Formula & Symmetry & Method & Vibrational free energy F_vib at T = 50 K [meV per atom] & Vibrational free energy F_vib at T = 100 K [meV per atom] & Vibrational free energy F_vib at T = 200 K [meV per atom] & Vibrational free energy F_vib at T = 298 K [meV per atom] & Vibrational free energy F_vib at T = 600 K [meV per atom] & Vibrational free energy F_vib at T = 1000 K [meV per atom] \\
\hline
PbTiO3 & R-3 & r²SCAN+rVV10 & 60 & 57 & 45 & 25 & -74 & -261 \\
trigonal GaSiAsSe & P3m1 & r²SCAN+rVV10 & 38 & 35 & 17 & -10 & -135 & -359 \\
8H-BaMnO3 & P63/mmc & r²SCAN+U & 63 & 61 & 50 & 32 & -59 & -237 \\
rhombohedral MnAg6F12 & R-3 & r²SCAN+U & 36 & 31 & 10 & -20 & -156 & -394 \\